Computed values

With r²SCAN with HSE06 band edges, we obtain for Ga on Ge's site in Al2Ge2O7 in C2/c a trap level E$_t$ − E$_v$ (0/1+) of 0.49 eV, a trap depth E$_c$ − E$_t$ (0/1+) of 5.13 eV, a trap level E$_t$ − E$_v$ (1−/0) of 1.66 eV and a trap depth E$_c$ − E$_t$ (1−/0) of 3.97 eV.
With r²SCAN, we obtain for Ti3VSe6 in R-3 a N(E$_F$) of 0.47 per eV per atom.
Calculations on RbCoCl$_3$ in #194 with r²SCAN+U+rVV10 yield a vibrational Helmholtz free energy at 50 K of 25 meV per atom, a vibrational Helmholtz free energy at 100 K of 20 meV per atom, a vibrational Helmholtz free energy at 200 K of -4 meV per atom, a vibrational Helmholtz free energy at 298 K of -39 meV per atom, a vibrational Helmholtz free energy at 600 K of -190 meV per atom and a vibrational Helmholtz free energy at 1000 K of -450 meV per atom.
With LDA, we obtain for SnGe2Si5 in P3m1 a frequency of the lowest Γ-point optical mode (negative values denote imaginary frequencies) of 50.02 1/cm.
With r²SCAN, we obtain for RbYbHfF$_7$ in #63 a main component V$_{zz}$ of the EFG tensor at Rb of -4.52 ×10²¹ V/m², a Rb quadrupolar asymmetry parameter η$_Q$ of 0.55, a Rb quadrupolar coupling magnitude of 14.6 MHz, a maximum rubidium nuclear quadrupole resonance (NQR) frequency of 7.65 MHz, a main component V$_{zz}$ of the EFG tensor at Hf of -4.95 ×10²¹ V/m² and a Hf quadrupolar asymmetry parameter η$_Q$ of 0.27.
Calculations on the (1 1 0) face of TaMo$_2$ in #139 with r²SCAN+rVV10 yield a surface energy γ of 3.41 J m⁻².
With r²SCAN, we obtain for Na$_5$GeAs$_3$ in #14 a magnetic moment of 0.00 μB per atom.
Calculations on spinel Cu$_2$GeO$_4$ in #141 with PBEsol+U yield a band center of the strongest IR absorption of 659 1/cm, a maximum IR mode intensity of 1807 km/mol, a total infrared intensity of 4151 km/mol and a frequency of the highest polar LO mode of 753 1/cm.
With DD-r²SCANH, we obtain for CdN$_6$ in #5 a calculated lowest direct bandgap of 4.954 eV.
Calculations on the (0 1 0) face of CoNi in #62 (thickness t = 7.9 Å) with HSE06 yield a DOS near E$_F$ (about ±0.2 eV) of 0.261 states/eV per atom, a spin polarisation near the Fermi level of -2.32 % and a max. atomic spin moment m$_s$ of 2.191 μ_B.
Calculations on NaYUS$_4$ in #74 with r²SCAN+rVV10 yield an effective mass of electrons along the crystallographic c axis of 3.8 m_e, a b-axis electron effective mass of 4.4 m_e and an electron mass parallel to the a-axis of 7.5 m_e.
With r²SCAN shifted to the HSE06 gap, we obtain for Y$_6$C$_3$SeS$_2$ in #12 a calculated absorption onset relative to the band gap of 0.30 eV, an E$_{onset}$ (direct absorption, α = 10/μm) of 1.07 eV, a direct optical absorption coefficient α at λ = 589 nm of 24 per μm and a theoretical maximum power conversion efficiency of a 0.5 μm thick solar cell from direct absorption of 9.1 %.